Simulation summary

Within r2SCAN meta-GGA, hexagonal MnAgAs [P6₃mc, no. 186] is found to have a net magnetisation of 0.00 μB per formula unit.
cubic Ca₂RuAlO₆ [Fm3̄m, no. 225] was studied in r2SCAN meta-GGA (remark: not the ground state), where its net magnetisation equals 3.0 μB per formula unit.
tetragonal Co₄Cu₅ [I4/mmm, no. 139] was studied in mBEEF (remark: another spin order may be lower), where its net magnetisation equals 7.34 μB per formula unit.
Within r2SCAN+rVV10, CaICl [C2/m] is found to have a net magnetisation of 0.00 μB per formula unit.
tetragonal Cu₂MoO₄ [P4/nbm, no. 125] was studied in r2SCAN meta-GGA, where its net magnetisation equals 0.00 μB per formula unit.
triclinic YbPSO₇ [P1, no. 1] was studied in r2SCAN meta-GGA (remark: the magnetic order is undecided), where its net magnetisation equals 1.0 μB per formula unit.
cubic PrN [Fm3̄m, no. 225] was studied in DFT-LDA (remark: other calculations of this phase find no net moment), where its net magnetisation equals 2.00 μB per formula unit.
hexagonal UHg₂ [P6/mmm, no. 191] was studied in OFR2 (remark: other calculations of this phase find no net moment), where its net magnetisation equals 3.32 μB per formula unit.